Crystal; Symmetry; Case; Theory; Result
MgHg2Se3; Imm2; La on Hg's site, in the growth that favours it most; r2SCAN+rVV10 with HSE06 band edges; formation energy with Fermi level in mid gap 0.97 eV
CaIrZnIn; C2/m; -; r2SCAN; resistivity times mean free path along worst axis 35.1 ×10⁻¹⁶ Ω m²
Mg₂MnF₆; P3̄1m; -; r2SCAN+U; calculated band gap 5.0 eV
HfNiZn₂; Cmcm; -; r2SCAN; "reflectance (450 nm) 56 %; reflectance (550 nm) 53 %; reflectance (633 nm) 55 %; reflectance (650 nm) 55 %"